Calculated properties

| Formula | Symmetry | Method | Sommerfeld parameter γ [mJ/(mol K²)] |
|---|---|---|---|
| Ga₂Pd₂Ge | P-3m1 | PBEsol+DMFT | 2.995 |